Calculated properties

Within MACE-MPA-0 (machine-learned potential), NbCu₇ in Fm3̄m is found to have a mean atomic volume of 13.1 Å³/atom.

C₁₁H₁₀ClCuN₃O₂ in P1̄ was studied in r2SCAN+rVV10, where its formation enthalpy equals -0.21 eV per atom.

Within r2SCAN+rVV10, Ga₂TeS₂ in Cc (at 300 K) is found to have a median phonon mean free path for heat conduction of 82 nm, a median group speed of heat-conducting phonon modes of 2.0 km/s and a median lifetime of heat-carrying phonons of 39 ps.

Within PBEsol, a (11-20) film of KZnP (about 10 Å thick (on the ordered crystal's own axes)) is found to have an ionization potential of 3.66 eV.